Crystal & Space group & System & Theory & Remark & Result \\
\hline
magnesium zirconate & #38 & - & TASK & - & median energy of optical transitions 9.953 eV \\
C10H8Cl2HgN2S2 & C2/c & - & r²SCAN+rVV10 shifted to the HSE06 gap & - & refractive index n for 589 nm light polarised at 41° to the c axis 1.83; index of refraction for b-polarized light (589 nm) 1.84; n(589 nm) at 43° from the a axis 2.03 \\
CaCuScTe$_{3}$ & #62 & - & r²SCAN+rVV10 & - & E_above_hull 21 meV atom⁻¹; cohesive energy 4.25 eV atom⁻¹; theoretical density 5.60 g cm⁻³; ΔH$_{f}$ (incl. SOC) -1.229 eV atom⁻¹ \\
LaNbO$_{4}$(010)/SiGe(110) interface & - & - & r²SCAN+rVV10 & - & interfacial work of separation 0.81 J m⁻²; d$_{min}$ (film–substrate) 1.74 Å; interface dipole potential step ΔV -1.65 eV \\
Mg2HgSe3 & Cc & F on Se's site, site 4a at 0.37 0.09 0.12, in the growth that favours it most & r²SCAN+rVV10 with HSE06 band edges & - & formation energy with the Fermi level at midgap 0.98 eV \\
amorphous HfSiO4 & - & interstitial C & HSE & this method missed its lab check; a learned potential made the glass & SD of vertical charge transition level from E$_{VBM}$ across defect sites (q: -2 → -1) 0.46 eV; SD of vertical charge transition level from E$_{VBM}$ across defect sites (q: -3 → -2) 0.53 eV \\
Sc$_{4}$HfN$_{5}$ & #71 & - & r²SCAN & - & interband part of Im ε(ω) at a photon energy of 0.5 eV 4.4; interband part of Im ε(ω) at a photon energy of 0.75 eV 1.3; interband part of Im ε(ω) at a photon energy of 1 eV 0.54; interband part of Im ε(ω) at a photon energy of 1.25 eV 0.28; interband part of Im ε(ω) at a photon energy of 1.5 eV 0.16; interband part of Im ε(ω) at a photon energy of 2 eV 0.09 \\
CaLa5Zn4 & P4/mmm & - & r²SCAN & - & net magnetic moment μ 0.0 μB/atom \\
Ca$_{3}$P$_{3}$N$_{7}$ & #13 & - & GW (G0W0 from r²SCAN) & - & calculated minimum vertical gap between the valence and conduction bands 5.59 eV; Z$_{VBM}$ 0.79; Z factor at the conduction band edge 0.83 \\
A-type europium(III) oxide & - & - & r²SCAN & - & net magnetic moment μ 2.4 μB/atom \\
Cs$_{8}$OCl$_{3}$F$_{3}$ & #166 & - & r²SCAN+rVV10 & - & shortest Cs–O distance 2.86 Å; shortest Cs–F distance 3.00 Å; shortest Cs–Cl distance 3.41 Å \\
NaFeVSe3 & P21/m & - & r²SCAN & - & magnetic polarization J 0.17 T; spin polarization at the Fermi level -45 % \\
LiAg$_{5}$Br$_{6}$ & #156 & - & r²SCAN+rVV10 & - & electric field gradient (EFG) V$_{zz}$ at lithium nuclei 0.056 ×10²¹ V/m²; η of the EFG at Li 0.00; magnitude of C$_{Q}$(Li) 0.054 MHz; highest ν$_{NQR}$(Li) 0.027 MHz \\
Y$_{6}$In$_{2}$C & #225 & (111) facet, film thickness 16.8 Å & optB88-vdW & - & E$_{vac}$ − E$_{F}$ 3.8 eV \\
LiMg$_{6}$Ga$_{2}$AlTe$_{9}$ & #13 & - & r²SCAN+rVV10 & - & bulk elastic modulus 38 GPa \\
Cd2Be4Se3Te3 & P3m1 & - & HSE & - & average volume per atom 23 Å³/atom \\
Ba$_{2}$SrFe$_{2}$O$_{6}$ & #139 & - & r²SCAN+U & - & mean on-site force constant Φ$_{ii}$ of Ba 118 N/m; mean on-site force constant Φ$_{ii}$ of Sr 130 N/m; mean on-site force constant Φ$_{ii}$ of Fe 250 N/m; mean on-site force constant Φ$_{ii}$ of O 135 N/m \\
NaGaCl4 & P212121 & - & r²SCAN+rVV10 & - & average Bader charge of Na 0.90 e; average Bader charge of Ga 1.66 e; average Bader charge of Cl -0.64 e \\
AgZnFeF6 & P-31c & - & HSE & - & largest unsigned sphere-projected magnetic moment among iron sites 4.12 Bohr magnetons \\
IrCo2CuGa4 & R-3m & - & HSE12s & doubtful: a missing or small moment may come from starting with too little spin, or none & electronic DOS in a window of about ±0.2 eV centered on the Fermi energy 0.432 states/eV per atom \\
Ni6Pt2Sb & P-1 & - & r²SCAN & - & formation energy from the elements -0.1 eV atom⁻¹ \\
YNiRuGa$_{2}$ & #119 & - & r²SCAN & - & formation energy from the elements -0.6 eV atom⁻¹ \\
TiNiSi$_{4}$ & #12 & neutral B$_\text{i}$ defect, vs. pure elements, 36 atoms/cell & LDA & doubtful: it includes the strain energy of another functional's geometry & ΔE$_{f}$ 0.4 eV \\
ordered Mg$_{0.25}$Zn$_{0.75}$Se & #121 & electron transport & r²SCAN with spin–orbit coupling & - & Seebeck coefficient S at T = 600 K and doping concentration 1e+18 cm⁻³ -345 uV/K; Seebeck coefficient S at T = 600 K and doping concentration 1e+19 cm⁻³ -163 uV/K; Seebeck coefficient S at T = 600 K and doping concentration 1e+20 cm⁻³ -50 uV/K \\